Computed values

| crystal | symmetry | system | functional | remark | result |
|---|---|---|---|---|---|
| Na3TeF | Pm-3m | - | r²SCAN | - | lattice thermal conductivity κa at 300 K from r2SCAN BTE calculations 1.77 W/m-K; phonon thermal conductivity along b at 300 K from r²SCAN Boltzmann transport calculations 1.77 W/m-K; lattice thermal conductivity κL in the c direction at 300 K from the phonon BTE with the r2SCAN functional 1.77 W/m-K; Λ50 at 300 K (phonon BTE, r2SCAN) 5.8 nm; lattice contribution to the thermal conductivity at 300 K (directional average, single isotope per element, r2SCAN + BTE) 1.78 W/m-K; 4-phonon to total scattering rate ratio for heat-carrying modes (phonon BTE, r2SCAN, 300 K) 18.5 % |
| hexagonal antiperovskite Ba3SbN | - | point defect V_Sb | HSE | further charges may be stable | trap level Et − Ev (2+/1+) 0.54 eV; trap depth Ec − Et (2+/1+) 0.89 eV; trap level Et − Ev (1+/0) 1.43 eV; trap depth Ec − Et (1+/0) 0.00 eV |
| LaY2ScTe4 | P2/m | - | r2SCAN+rVV10 | - | interband ε2 averaged over 800–2500 nm 4.5 |
| InGa2AlAs4 | P-42m | - | GGA-PBEsol | without LO-TO splitting | maximum zone-center phonon frequency (no LO-TO splitting) 348 cm⁻¹ |
| Cu2HfTe2Se | C2/m | - | r²SCAN | - | Pugh's ratio B/G 1.88; longitudinal sound velocity vL 3.34 km s⁻¹; shear wave velocity 1.86 km s⁻¹; average sound velocity 2.07 km s⁻¹; Debye temperature (ΘD) 214 K; minimum lattice contribution to the thermal conductivity 0.47 W/m-K |
| Cd2TeSe | I-42d | point defect Te_Se, in the growth that favours it most | r2SCAN+rVV10 with HSE06 band edges | - | formation energy in the 0 charge state with the Fermi level at the valence band maximum 0.06 eV |
| Fe(110) on Na2Te(110) | - | - | r2SCAN+rVV10 | this method failed a lab check: work of separation | work of separation 1.17 J/m2 |
| SrCa2Ag6 | P6/mmm | - | r²SCAN | - | reflectance at a wavelength of 450 nm 70 %; reflectance at a wavelength of 550 nm 69 %; reflectance at a wavelength of 633 nm 68 %; reflectance at a wavelength of 650 nm 68 % |
| BaZrN2(001) on a BaAgP(10-10) substrate | - | - | r2SCAN+rVV10 with HSE06 band edges | - | valence band offset ΔEv (positive if lower in BaAgP) -0.30 eV; conduction band offset ΔEc (positive if lower in BaAgP) 0.95 eV |
| Fe3Ir | Pmmn | - | r²SCAN | - | single-crystal elastic constant C44 25.6 GPa; single-crystal elastic constant C55 86.7 GPa; single-crystal elastic constant C66 58.1 GPa |
| V5CoPt4 | P4/mmm | - | r²SCAN | - | calculated bandgap energy 0.00 eV |
| MgCN2 | R-3m | - | HSE06+BSE | - | binding energy Eb of the lowest-energy direct exciton 1.428 eV; index of refraction n at a wavelength of 589 nm accounting for electron-hole attraction 1.922 |